First-principles data

Q: What does r²SCAN give for ZrHg2In [P4/mmm, No. 123]?
A: The energy above the ground-state hull is 0.0 meV/atom, the cohesive energy is 2.50 eV/atom, the total DOS at the Fermi energy is 0.35 per eV per atom, the bare electronic specific heat coefficient γ is 3.28 mJ/(mol K²), the ρ is 11.77 g/cc and the DFT+SOC formation energy is -0.292 eV/atom.

Q: What does r²SCAN give for Ta2GaN [P63/mmc]?
A: The energy above the ground-state hull is 132 meV/atom, the cohesive energy is 6.60 eV/atom, the total DOS at the Fermi energy is 0.29 per eV per atom, the bare electronic specific heat coefficient γ is 2.76 mJ/(mol K²), the ρ is 13.59 g/cc and the DFT+SOC formation energy is -0.709 eV/atom.

Task: estimate the r²SCAN result for WAl [P4/nmm, No. 129].
Answer: energy above the ground-state hull 27 meV/atom, cohesive energy 5.90 eV/atom, total DOS at the Fermi energy 0.40 per eV per atom, bare electronic specific heat coefficient γ 1.88 mJ/(mol K²), ρ 11.41 g/cc and DFT+SOC formation energy -0.102 eV/atom

Task: estimate the r²SCAN result for BaRuGe2 [P21/m, No. 11].
Answer: energy above the ground-state hull 115 meV/atom, cohesive energy 4.48 eV/atom, total DOS at the Fermi energy 0.51 per eV per atom, bare electronic specific heat coefficient γ 4.76 mJ/(mol K²) and ρ 7.06 g/cc

Task: estimate the r²SCAN result for Eu2CdZn [P4/mmm].
Answer: energy above the ground-state hull 2 meV/atom, cohesive energy 2.07 eV/atom, total DOS at the Fermi energy 0.69 per eV per atom, bare electronic specific heat coefficient γ 6.48 mJ/(mol K²) and ρ 7.22 g/cc

Task: estimate the r²SCAN result for MnPd6Cu3 [P21/m, No. 11].
Answer: energy above the ground-state hull 25 meV/atom, cohesive energy 4.15 eV/atom, total DOS at the Fermi energy 0.59 per eV per atom, bare electronic specific heat coefficient γ 13.9 mJ/(mol K²) and ρ 10.54 g/cc

Task: estimate the r²SCAN result for Ta5Mo4Ni [P4/mmm, No. 123].
Answer: energy above the ground-state hull 41 meV/atom, cohesive energy 6.87 eV/atom, total DOS at the Fermi energy 0.67 per eV per atom, bare electronic specific heat coefficient γ 15.8 mJ/(mol K²), ρ 13.79 g/cc and DFT+SOC formation energy -0.183 eV/atom

Q: What does r2SCAN+rVV10 give for BaRhBiSb [P4/nmm, No. 129]?
A: The energy above the ground-state hull is 58 meV/atom, the cohesive energy is 4.11 eV/atom, the total DOS at the Fermi energy is 0.71 per eV per atom, the bare electronic specific heat coefficient γ is 6.68 mJ/(mol K²), the ρ is 7.97 g/cc and the DFT+SOC formation energy is -0.768 eV/atom.

Task: estimate the r²SCAN result for Ti2VCuN [P4/mmm, No. 123].
Answer: energy above the ground-state hull 65 meV/atom, cohesive energy 5.36 eV/atom, total DOS at the Fermi energy 0.52 per eV per atom, bare electronic specific heat coefficient γ 6.10 mJ/(mol K²) and ρ 5.76 g/cc

Task: estimate the r²SCAN result for LaYCu2As4 [P4mm].
Answer: energy above the ground-state hull 7 meV/atom, cohesive energy 4.37 eV/atom, total DOS at the Fermi energy 0.21 per eV per atom, bare electronic specific heat coefficient γ 4.00 mJ/(mol K²) and ρ 6.87 g/cc

Q: What does r²SCAN give for Ti3GaCN [P-3m1]?
A: The energy above the ground-state hull is 14 meV/atom, the cohesive energy is 6.10 eV/atom, the total DOS at the Fermi energy is 0.43 per eV per atom, the bare electronic specific heat coefficient γ is 6.06 mJ/(mol K²) and the ρ is 5.46 g/cc.

Q: What does r²SCAN give for Y2Ni2Ir5 [R-3m, No. 166]?
A: The energy above the ground-state hull is 0.0 meV/atom, the cohesive energy is 6.51 eV/atom, the total DOS at the Fermi energy is 0.87 per eV per atom, the bare electronic specific heat coefficient γ is 18.45 mJ/(mol K²), the ρ is 14.16 g/cc and the DFT+SOC formation energy is -0.611 eV/atom.

Task: estimate the r2SCAN+U result for TlCoTc2O8 [C2/m, No. 12].
Answer: energy above the ground-state hull 56 meV/atom, total DOS at the Fermi energy 0.24 per eV per atom, bare electronic specific heat coefficient γ 7.0 mJ/(mol K²), ρ 4.80 g/cc and DFT+SOC formation energy -1.482 eV/atom

Q: What does r²SCAN give for Nb3Ge2 [P4/mbm]?
A: The energy above the ground-state hull is 42 meV/atom, the cohesive energy is 5.90 eV/atom, the total DOS at the Fermi energy is 0.61 per eV per atom, the bare electronic specific heat coefficient γ is 7.20 mJ/(mol K²) and the ρ is 8.42 g/cc.

Q: What does r2SCAN+rVV10 give for BiTaS4 [C2/m, No. 12]?
A: The energy above the ground-state hull is 67 meV/atom, the cohesive energy is 4.61 eV/atom, the total DOS at the Fermi energy is 0.06 per eV per atom, the bare electronic specific heat coefficient γ is 0.90 mJ/(mol K²), the ρ is 6.09 g/cc and the DFT+SOC formation energy is -0.689 eV/atom.

Task: estimate the r²SCAN result for Mg4Pt2Ag3 [C2/m, No. 12].
Answer: energy above the ground-state hull 48 meV/atom, cohesive energy 3.45 eV/atom, total DOS at the Fermi energy 0.31 per eV per atom, bare electronic specific heat coefficient γ 6.66 mJ/(mol K²), ρ 8.92 g/cc and DFT+SOC formation energy -0.450 eV/atom